Computed values

When triclinic FO47Sn15TcZr8 (space group P1) is calculated with DFT (r2SCAN), the unit cell volume is 879.8 Å³, the number of formula units Z is 1 and the volume per atom is 12.22 Å³.
When tetragonal CoIr3Mn4 (space group I4/mmm) is calculated with MACE-MPA-0 (machine-learned potential), the unit cell volume is 217.2 Å³ and the number of formula units Z is 2.
When Cs2Te3 (space group Cmc21) is calculated with DFT (r2SCAN), the unit cell volume is 941.2 Å³ and the number of atoms in the cell is 20.
We ran DFT (r2SCAN) on hcp Pt (space group P63/mmc) and found that its unit cell volume (2 atoms) is 31.05 Å³.
We ran DFT (r2SCAN) on Cd2Si2As3P (space group C2) and found that its unit cell volume is 371.5 Å³ and its number of formula units Z is 2.
When rhombohedral C3GeSn (space group R3m) is calculated with DFT (PBEsol), the unit cell volume (hexagonal axes, 30 atoms) is 373.9 Å³.
When hexagonal MoN2Ta (space group P-6) is calculated with r2SCAN+SOC, the unit cell volume (Z = 3) is 133.4 Å³ and the volume per atom is 11.11 Å³.
When trigonal AlLaO3 (space group P3m1) is calculated with DFT (PBE), the unit cell volume (Z = 1) is 68.85 Å³.